DFT results

LDA gives Mg1 Pb1 Se2 [Cm] a conventional cell volume (8 atoms) of 197.2 Å³.